Calculated properties

crystal & space group & method & absorption of a small sphere in water (400 to 700 nm) [μm²/μm³] & absorption of a small sphere in water (700 to 1350 nm) [μm²/μm³] \\
\hline
TaWAl$_6$ & P4/mmm, No. 123 & r²SCAN & 6.1 & 4.5 \\
MgRhIr$_2$B & P4/mmm, No. 123 & r²SCAN & 12 & 5.7 \\
Sr2AgO3 & Immm & r²SCAN & 4.8 & 18 \\
NbNi$_4$Al$_5$ & P4/mmm, No. 123 & r²SCAN & 18 & 6.4 \\
Fe$_5$Ir & Cmmm, No. 65 & r²SCAN & 14 & 5.1 \\
Y$_3$Pd$_4$Zn$_4$ & Immm, No. 71 & r²SCAN & 23 & 4.0 \\
LiSrGa & I4/mmm, No. 139 & r²SCAN & 23 & 6.2 \\
FeNi$_4$Rh & P6/mmm, No. 191 & r²SCAN & 11 & 3.0 \\